| crystal | symmetry | method | remark | theoretical E$_{onset}$ − E$_g$ [eV] | lowest photon energy with direct absorption coefficient α$_{dir}$ ≥ 10 μm⁻¹ [eV] | 589 nm absorption coefficient due to k-conserving transitions [per μm] | ideal solar conversion efficiency of a 0.5 micron thick PV cell without phonon-assisted absorption [%] |
|---|---|---|---|---|---|---|---|
| K$_2$Y$_2$SnS$_6$ | C2/m | r²SCAN+rVV10 shifted to the HSE06 gap | - | 0.33 | 2.94 | 0.00 | 7.3 |
| HgIn2SnI4 | C2/m | r²SCAN+rVV10 shifted to the HSE06 gap | - | 0.30 | 2.29 | 4.6 | 22.7 |
| CsHoCdTe$_3$ | Cmcm | r²SCAN+rVV10 shifted to the HSE06 gap | 4f levels left out | 0.15 | 2.96 | 0.00 | 13.6 |
| TlAcO$_3$ | P2$_1$/m | r²SCAN shifted to the HSE06 gap | - | 0.44 | 3.41 | 0.00 | 5.4 |
| Cs$_2$YbBrCl$_3$ | I4mm | r²SCAN shifted to the HSE06 gap + SOC | - | 0.27 | 3.51 | 0.00 | 9.9 |
| Au$_2$SiS$_3$ | Pnnm | r²SCAN+rVV10 shifted to the HSE06 gap | - | 0.54 | 3.35 | 0.36 | 11.9 |
| cobalt manganite (CoMn$_2$O$_4$) | P4$_1$ | r²SCAN+U shifted to the HSE06 gap | - | 0.13 | 2.12 | 9.0 | 23.0 |
| CuNiPt2O6 | Cmmm | r²SCAN+U shifted to the HSE06 gap | - | 0.73 | 3.27 | 0.00 | 5.1 |